First-principles data

## cubic Mg$_{3}$NBi in Pm$\bar{3}$m
PET-OMAD-S (machine-learned potential) results
isotropic Poisson ratio (VRH): 0.219
isotropic aggregate V$_{P}$: 5.018 km/s
shear sound speed (polycrystalline): 3.010 km/s
elastic Debye temperature θ$_{D}$: 385.5 K